Crystal, Symmetry, Case, Functional, Zero phonon line (electron capture at charge +1) [eV], Relaxation energy (electron capture at charge +1) [eV], Mean phonon energy (electron capture at charge +1) [meV], Lower bound on the Huang Rhys factor (electron capture at charge +1), Classical barrier to nonradiative capture (electron capture at charge +1) [eV]
alpha-SnS, Pnma, interstitial Sn, r2SCAN+rVV10 with HSE06 band edges, 0.61, 0.39, 14, 27.6, 0.03